First-principles data

Calculations on a C interstitial in La₁₈.₁₈O₆₃.₆₄Si₁₈.₁₈ glass (mean of the individual site values) with DFT-HSE06 (remark: this method failed its lab check; a learned potential made the glass) yield an effective correlation energy U (charge -3) of -0.63 eV.
With DFT-HSE06, we obtain for P on Al's site in amorphous AlN (mean over sites) (remark: this method failed its lab check in oxides; a learned potential made the glass; only 3 of 6 sites gave a value) an effective correlation energy U (charge 0) of 1.61 eV.